Simulation summary

When BaAcON [Pca21, #29] is calculated with r²SCAN+rVV10, the field gradient Vzz (Ba) is 2.26 ×10²¹ V/m², the field gradient's asymmetry (Ba) is 0.89, the quadrupole coupling size (Ba) is 12.9 MHz, the highest NQR line (Ba) is 7.26 MHz, the field gradient Vzz (Ac) is 4.52 ×10²¹ V/m² and the field gradient's asymmetry (Ac) is 0.65.
We ran PET-OMAD-S (machine-learned potential) on the (110) surface of La4RuAu [C2/c] (13.9 Å film) and found that its surface energy is 0.66 J/m².
We ran r²SCAN+rVV10 on RuI2Cl [Amm2, #38] and found that its absorption of a small sphere in water (400 to 700 nm) is 13 μm²/μm³ and its absorption of a small sphere in water (700 to 1350 nm) is 1.8 μm²/μm³.
We ran MACE-MPA-0 (machine-learned potential) on B2 MnPd (-2.4% equibiaxial strain in (001)) (remark: not the ground state) and found that its lowest optical phonon at the zone centre (negative if imaginary) is 178.8 cm⁻¹.
When holes in Mg5ZnN4 [Pmmn] is calculated with r²SCAN+SOC, the Seebeck coefficient at 900 K (doping 1e+18 per cm³) is 773 μV/K, the Seebeck coefficient at 900 K (doping 1e+19 per cm³) is 576 μV/K, the Seebeck coefficient at 900 K (doping 1e+20 per cm³) is 378 μV/K and the Seebeck coefficient at 900 K (doping 1e+21 per cm³) is 181 μV/K.
When SrLaCuSbO6 [Pc, #7] is calculated with r²SCAN+U, the mean spins with what they induce (Cu) is 1 μB.
We ran GAM on CrRu5Al4 [P4/mmm, #123] and found that its net magnetic moment is 0.12 μB per atom.
When AgAu5Zn3 [P63/mcm, #193] is calculated with r2SCAN meta-GGA, the permittivity at 633 nm (ε1) is -17 and the permittivity at 633 nm (ε2) is 8.4.
We ran r2SCAN meta-GGA on TaAgAl [P21/m, #11] and found that its electrons per atom (filled shells, Ta 5d) is 4.1, its band centre from the Fermi level (filled shells, Ta 5d) is -1.85 eV, its electrons per atom (filled shells, Ag 4d) is 9.8, its band centre from the Fermi level (filled shells, Ag 4d) is -5.26 eV, its electrons per atom (filled shells, Al 3p) is 2.4 and its band centre from the Fermi level (filled shells, Al 3p) is -3.20 eV.
When Pr2TeS2 [P-3m1, #164] is calculated with r²SCAN+rVV10, the distance to the next valence band is 0.25 eV.
We ran TM on MgAg2SiSe4 [I-42m, #121] (under uniaxial strain of -1.5% in the [001] direction) and found that its energy relative to the unstrained cell is 0.479 meV/atom and its uniaxial stress, positive in tension is -0.395 GPa.
When Li3BaTcN3 [R-3, #148] is calculated with HSE06 hybrid DFT, the computed least direct gap is 1.43 eV and the computed band gap with spin-orbit coupling is 1.33 eV.
When Ti2MoPb [P4/mmm, #123] is calculated with r2SCAN meta-GGA, the bulk modulus is 138 GPa.
When electrons in β-TaON [P21/c] is calculated with HSE06+SOC, the highest power factor over relaxation time (with a coefficient of at least 100 microvolt per K, 300 K) is 3.7 ×10¹⁰ W/(m K² s).
When a substitutional terbium impurity at the potassium site in CsKZrS3 [C2/c, #15] (defect formation energy minimized over growth conditions) is calculated with r²SCAN+rVV10 with HSE06 band edges (remark: further charges may be stable), the formation energy with Fermi level in mid gap is 0.47 eV.
When Ac5U2S12 [C2/m, #12] is calculated with r²SCAN+rVV10, the sizes of spin moments (with spin-orbit coupling, U) is 1.40 μB.